Simulation summary

Task: estimate the PET-MAD-S 1.6 (machine-learned potential) result for Sr$_{2}$CN$_{2}$F$_{2}$ (#164).
Answer: frequency of the lowest Γ-point optical mode (negative values denote imaginary frequencies) 71.01 cm⁻¹

Task: estimate the PET-MAD-S 1.6 (machine-learned potential) result for In$_{6}$BAs$_{7}$ (#160).
Answer: frequency of the lowest Γ-point optical mode (negative values denote imaginary frequencies) 25.85 cm⁻¹

Task: estimate the Stillinger-Weber (force field) result for ZnHgTe$_{2}$ (#156) (+1.5% biaxial strain in the (11-20) plane).
Answer: frequency of the lowest Γ-point optical mode (negative values denote imaginary frequencies) 29.11 cm⁻¹

Q: What does LDA give for Mg$_{4}$Sb$_{2}$O (#139) (on the lattice of Mg4Bi2O)?
A: The frequency of the lowest Γ-point optical mode (negative values denote imaginary frequencies) is 84.35 cm⁻¹.

Q: What does HSE06 give for L10 NiFe (#123) (-1.5% uniaxial strain along [100])?
A: The frequency of the lowest Γ-point optical mode (negative values denote imaginary frequencies) is 218.2 cm⁻¹.

Q: What does r²SCAN+rVV10 give for clausthalite (lead monoselenide) (+4.5% shear strain between [110] and [001])?
A: The frequency of the lowest Γ-point optical mode (negative values denote imaginary frequencies) is 28.47 cm⁻¹.

Task: estimate the PBEsol result for FeGa$_{6}$Ge$_{2}$ (#189).
Answer: frequency of the lowest Γ-point optical mode (negative values denote imaginary frequencies) 64.68 cm⁻¹

Task: estimate the r²SCAN+rVV10 result for CaSn$_{2}$Br$_{6}$ (#166).
Answer: frequency of the lowest Γ-point optical mode (negative values denote imaginary frequencies) 15.90 cm⁻¹